Sn6CuTe2 (P-62m) was studied in HSE, where its conventional cell volume equals 244.7 Å³, its number of atoms in the cell equals 9 and its volume per atom equals 27.19 Å³.
MoTaW4 (Cmmm) was studied in r²SCAN, where its conventional cell volume equals 193.7 Å³ and its number of atoms in the cell equals 12.
H (Cmmm) was studied in rev-vdW-DF2 (remark: doubtful), where its unit cell volume equals 56.24 Å³ and its number of atoms in the cell equals 4.
Li3NiH6 (C2/m) was studied in r²SCAN, where its cell volume V equals 156.4 Å³ and its number of formula units Z equals 2.
Within r²SCAN+D3(BJ)-ATM, Hf2ZrTe4SSe (Cm) is found to have a unit cell volume (18 atoms) of 523.6 Å³.
Within r²SCAN, Hf5Sn3N (P63/mcm) is found to have a unit cell volume of 343.8 Å³ and a number of formula units Z of 2.
NiIn2Sn (P-3m1) was studied in r²SCAN, where its volume of the conventional unit cell equals 86.76 Å³ and its number of atoms in the cell equals 4.
MgZr4Co2In4 (P2/m) was studied in r²SCAN, where its unit cell volume (Z = 1) equals 223.7 Å³.
YZnSn2 (P4/nmm) was studied in GGA-PBEsol, where its conventional cell volume (Z = 2) equals 179.2 Å³ and its volume per atom equals 22.40 Å³.
MgRhCu2 (P4/mmm) was studied in r²SCAN, where its volume of the unit cell (Z = 1) equals 52.92 Å³.
Within EAM (force field), AgAuNi10 (C2/m) is found to have a cell volume V of 287.4 Å³, a number of atoms in the cell of 24 and a volume per atom of 11.98 Å³.
Within GGA-PBEsol, Mo2Sb3 (C2/m) is found to have a unit-cell volume (20 atoms) of 412.4 Å³.